First-principles data

At the PBEsol level, TlCsP2S6 in Imm2, #44 shows a conventional cell volume (Z = 2) of 536.0 Å³.
At the BLYP level, β-sodium disulfide in P6_3/mmc, #194 shows a conventional cell volume (Z = 2) of 189.8 Å³.
At the r2SCANh level, Al31InGe16S16 in P2, #3 shows a conventional cell volume of 1405 Å³, a number of atoms in the cell of 64 and a volume per atom of 21.95 Å³.
At the PBEsol+D3 level, ordered GaAs0.25Sb0.75 in I-42m, #121 shows a conventional cell volume (16 atoms) of 433.3 Å³.
According to r2SCAN, ZnMg15 in P-6m2, #187 has a conventional cell volume of 350.2 Å³ and a number of formula units Z of 1.
At the r2SCAN level, Hf2YN3 in P-3m1, #164 shows a conventional cell volume (6 atoms) of 74.52 Å³.
At the r2SCAN level, PbCa3Se4 in Pmmm, #47 shows a conventional cell volume of 217.0 Å³, a number of atoms in the cell of 8 and a volume per atom of 27.13 Å³.
According to r2SCAN, TcW5As12 in P-1, #2 has a conventional cell volume of 609.8 Å³ and a number of formula units Z of 2.